Formula	Symmetry	Functional	Result
YAg3Sc2S6	C2/m, #12	DFT-r2SCAN	average QTAIM charge of Ag 0.45 e; average QTAIM charge of Y 2.01 e; average QTAIM charge of Sc 1.89 e; average QTAIM charge of S -1.19 e
C15H16N4O4	C2221	r2SCAN+rVV10	average QTAIM charge of C 0.28 e; average QTAIM charge of H 0.26 e; average QTAIM charge of O -1.24 e; average QTAIM charge of N -0.84 e